First-principles data

[r2SCAN with HSE06 band edges] BaNb2O6 (barium metaniobate) (space group No. 55), H at an interstitial site, at the chemical potential limit most favorable to the defect: defect formation energy with EF halfway between the VBM and CBM = -0.04 eV
[HSE06 + spin-orbit coupling] Zn5TeSe4 (space group R3m), electrons: Seebeck coefficient at 600 K and a carrier concentration of 1e+18 cm⁻³ = -329 uV/K, Seebeck coefficient at 600 K and a carrier concentration of 1e+19 cm⁻³ = -150 uV/K, Seebeck coefficient at 600 K and a carrier concentration of 1e+20 cm⁻³ = -45 uV/K
[DFT-r2SCAN] Ni2Rh2Ir5 (space group No. 12): average volume of nickel atoms by Bader partitioning = 10.0 Å³, average volume of rhodium atoms by Bader partitioning = 13.6 Å³, average volume of iridium atoms by Bader partitioning = 14.7 Å³
[DFT-r2SCAN] Ba3Sr2Pd (space group No. 71): bulk modulus K = 12 GPa